Simulation summary

When Ca3MgSi6 (calcium magnesium silicide) in Pm, #6 is calculated with r2SCAN, the unit cell volume is 244.5 Å³ and the number of formula units Z is 1. When Cd2La3YO8 (cadmium lanthanum yttrium oxide) in Amm2, #38 is calculated with PBEsol, the unit cell volume is 429.1 Å³ and the number of formula units Z is 2. We ran LAK on Mg2ZnTe3 (magnesium zinc telluride) in I-4m2, #119 and found that its unit-cell volume is 397.8 Å³ and its number of atoms in the cell is 12. When NaBiMoO6 in R3 is calculated with r2SCAN+U, the unit cell volume (hexagonal axes, 27 atoms) is 352.9 Å³. We ran r2SCAN+U on Ni7Ga2O10 (nickel gallium oxide) in P21/m, #11 and found that its cell volume V is 723.5 Å³ and its number of atoms in the cell is 76. When Y3NpSb4 (yttrium neptunium antimonide) in Pm-3m, #221 is calculated with HSE06, the unit cell volume (8 atoms) is 238.0 Å³. We ran r2SCAN+D4 on Ta8Al intermetallic in I4/mmm, #139 and found that its cell volume V is 319.5 Å³ and its number of atoms in the cell is 18. When FeGaO3 in P1 is calculated with r2SCAN+U, the cell volume V is 418.4 Å³, the number of formula units Z is 8 and the volume per atom is 10.46 Å³. We ran r2SCAN on NiAuIn intermetallic in Imma, #74 and found that its unit-cell volume is 219.6 Å³ and its number of formula units Z is 4. When NbAgRu in P63/mmc is calculated with PBEsol, the cell volume is 95.05 Å³, the number of formula units Z is 2 and the volume per atom is 15.84 Å³. When Y2BC in C2/m, #12 is calculated with r2SCAN+rVV10, the volume of the unit cell is 302.7 Å³, the number of formula units Z is 4 and the volume per atom is 18.92 Å³. We ran LDA on V2Se (vanadium selenide) in P4/nmm, #129 and found that its cell volume V (6 atoms) is 89.27 Å³.